formula & space group & theory & volume of the unit cell [Å³] & number of atoms in the cell \\
\hline
TiTaSi & P4/nmm & r2SCAN+SOC & 99.04 & 6 \\